First-principles data

compound & symmetry & case & method & computed Eg (direct) [eV] \\
\hline
AgBS2 & I-42d & -1% (001) biaxial strain & HSE06 & 3.159 \\
C10HgMn2O10 & P-1 & +3% (010) biaxial strain & GW (G0W0@r²SCAN) & 4.554 \\